Simulation summary

DFT (r2SCAN) gives RhIrPt6 (C2/m) a shortest Ir–Pt distance of 2.76 Å, a closest Pt–Pt contact distance of 2.76 Å and a shortest Rh–Pt distance of 2.77 Å.
r2SCAN+rVV10 predicts that Sr$_{11}$Cd$_{6}$Sb$_{12}$ (C2/m) has a shortest Cd–Sb distance of 2.79 Å, a closest Sb–Sb contact distance of 2.82 Å and a shortest Sr–Sb distance of 3.26 Å.
DFT (r2SCAN) gives Rb$_{3}$LaF$_{6}$ (C2/m) a valence-band hole effective mass at an angle of 2° to the reciprocal axis a* of 2.7 m0.
r2SCAN+rVV10 predicts that (NO)(BrOF$_{4}$) (Pnma) has a Bader volume averaged over N sites of 9.1 Å^3, a Bader volume averaged over Br sites of 10.8 Å^3, a Bader volume averaged over O sites of 15.6 Å^3 and a Bader volume averaged over F sites of 14.7 Å^3.
G0W0+BSE predicts that CsCaBr2Cl (Cmmm) has a lowest direct exciton binding energy of 0.852 eV and a n(589 nm) with excitonic effects of 1.759.
hybrid DFT (HSE06) predicts that β-CoAl (applied [110]–[001] shear of +1.2%) has a calculated VBM–CBM gap of 0.00 eV. As measured, unstrained CoAl (Pm-3m) has a band gap of 0 eV (metallic, no gap).
r2SCAN+rVV10 shifted to the HSE06 gap predicts that SnO (Pbcm) has a static refractive index n(0) of 2.56, an electronic part of the relative permittivity (ε$_{el}$) of 6.53, a real refractive index (589 nm) of 2.80, a long-wavelength refractive-index anisotropy of 0.156, a birefringence at 589 nm of 0.209 and an energy at which direct absorption first reaches 1 per micrometre of 2.92 eV. In experiments on SnO (P4/nmm), the refractive index is 2.78 (at 589 nm).
DFT (r2SCAN) gives ZrRuGa$_{2}$ (P2$_{1}$/m) a maximum ρλ over the transport axes of 30.9 ×10⁻¹⁶ Ω m².